TiAuGeSi (P4/nmm) by PET-MAD-S 1.6 (machine-learned potential) => highest zone-centre vibration of the computed cell 284.8 cm⁻¹
Cd$_4$Zn$_2$Se$_3$STe$_2$ (C2) by HSE06 => highest zone-centre vibration of the computed cell 259.3 cm⁻¹, energy of mixing from Cd2ZnS2Te and Cd2ZnSe2Te in the I-4m2 structure 1.578 meV/atom